DFT results

With r2SCAN and HSE06, we obtain for Ba2Cu2US5 (C2/m) an infrared intensity IIR of the strongest IR-active phonon of 1042 km/mol, a sum of IR intensities of 2989 km/mol and a maximum polar-mode LO frequency ωLO of 342 cm-1.